Simulation summary

With r²SCAN, we obtain for GdAlO3 perovskite a one-dimensional rms displacement of Gd atoms at 298 K of 0.062 Å, a one-dimensional rms displacement of Al atoms at 298 K of 0.056 Å and a one-dimensional rms displacement of O atoms at 298 K of 0.068 Å.

Calculations on SnSiP3 (Pnma) with r²SCAN yield a one-dimensional rms displacement of Sn atoms at 298 K of 0.106 Å, a one-dimensional rms displacement of Si atoms at 298 K of 0.088 Å and a one-dimensional rms displacement of P atoms at 298 K of 0.091 Å.

With r2SCAN+rVV10, we obtain for Cs2RbAs (P6_3/mmc) a one-dimensional rms displacement of Cs atoms at 298 K of 0.216 Å, a one-dimensional rms displacement of Rb atoms at 298 K of 0.247 Å and a one-dimensional rms displacement of As atoms at 298 K of 0.171 Å.

With r²SCAN, we obtain for cubic spinel Zn2GeO4 a one-dimensional rms displacement of Zn atoms at 298 K of 0.076 Å, a one-dimensional rms displacement of Ge atoms at 298 K of 0.059 Å and a one-dimensional rms displacement of O atoms at 298 K of 0.073 Å.

Calculations on ZnPdScO4 (C2/c) with r²SCAN yield a one-dimensional rms displacement of Zn atoms at 298 K of 0.078 Å, a one-dimensional rms displacement of Pd atoms at 298 K of 0.062 Å, a one-dimensional rms displacement of Sc atoms at 298 K of 0.073 Å and a one-dimensional rms displacement of O atoms at 298 K of 0.077 Å.

Calculations on InAlRuO6 (P-31c) with r²SCAN yield a one-dimensional rms displacement of In atoms at 298 K of 0.065 Å, a one-dimensional rms displacement of Al atoms at 298 K of 0.066 Å, a one-dimensional rms displacement of Ru atoms at 298 K of 0.055 Å and a one-dimensional rms displacement of O atoms at 298 K of 0.073 Å.

With r2SCAN+U, we obtain for CaNi2TeO6 (R3) a one-dimensional rms displacement of Ca atoms at 298 K of 0.076 Å, a one-dimensional rms displacement of Ni atoms at 298 K of 0.069 Å, a one-dimensional rms displacement of Te atoms at 298 K of 0.054 Å and a one-dimensional rms displacement of O atoms at 298 K of 0.076 Å.

Calculations on Sr2MgSbAs (Cmc2_1) with r2SCAN+rVV10 yield a one-dimensional rms displacement of Sr atoms at 298 K of 0.108 Å, a one-dimensional rms displacement of Mg atoms at 298 K of 0.106 Å, a one-dimensional rms displacement of Sb atoms at 298 K of 0.095 Å and a one-dimensional rms displacement of As atoms at 298 K of 0.102 Å.